DFT results

ScHfSn (P4/nmm) | r²SCAN | total magnetic moment per formula unit: 0.00 μB
KNaBaGa2O2N2 (P2/m) | r²SCAN | magnetic moment per formula unit: 0.00 μB
KMnF6 (C2/m) | r2SCAN+U | M_tot: 2.0 μB per formula unit
AgCd15O8Te8 (C2) | r²SCAN (remark: the magnetic order is undecided) | net magnetic moment: 1.00 μB/formula unit
La24Ti11GeO60 (Pm) | r²SCAN | net moment per formula unit: 0.00 μB
iron metagermanate clinopyroxene (C2/c) | PBE+U | total magnetic moment per formula unit: 0.00 μB
SrGa2Al2 (I4/mmm) | r²SCAN | net magnetic moment: 0.00 μB per formula unit
Ba4RuO5 (Immm) | r²SCAN | total spin moment: 0.00 μB per formula unit
AgPd6PtS8 (P-4) | OFR2 | net magnetic moment: 0.00 μB per formula unit
ScAlTe3 (Cmc21) | rev-vdW-DF2 | total spin moment per formula unit: 0.00 μB
Y2Mn2S7 (Fd-3m) | r²SCAN (remark: another spin order may be lower) | magnetic moment: 6.02 μB/formula unit
NaCl-type uranium monobismuthide | HSE (remark: another spin order may be lower) | total spin moment: 2.99 μB per formula unit
C14 NbCo2 | r²SCAN | net moment m per formula unit: 3.8 Bohr magnetons
Ca7Sb3ON (I4mm) | r2SCAN+rVV10 | total magnetic moment: 0.00 μB per formula unit
MnFeSi5 (Cmmm) | r²SCAN | magnetic moment: 0.00 μB per formula unit
Cr2Ga2S5 (P63/mmc) | HSE (remark: another spin order may be lower) | total magnetic moment: 7.97 μB/formula unit
AgCl3 (C2) | GGA-PBE | magnetic moment per formula unit: 0.00 μB
Ag5Au4Zn2 (P2/m) | r²SCAN | total magnetic moment: 0.00 μB per formula unit
Zn3NiO4 (Cm) | r2SCAN+U | net moment m per formula unit: 0.00 Bohr magnetons
Mn2CoSn (F-43m) | HSE (remark: doubtful: the run may have ended in a false, metastable or unconverged electronic or spin state; other calculations of this phase find no net moment) | magnetic moment: 9.06 μB/formula unit
MnTe2 (manganese ditelluride) (P-3m1) | HSE | magnetic moment: 3.14 μB per formula unit
Hf2ReN2 (I4/mmm) | r²SCAN | magnetic moment: 0.00 μB/formula unit
Mn2HF3 (Amm2) | r2SCAN+U | total spin moment per formula unit: 0.00 μB
ScBr3 (scandium(III) bromide) (P63/mcm) | r2SCAN+rVV10 | total spin moment per formula unit: 0.00 μB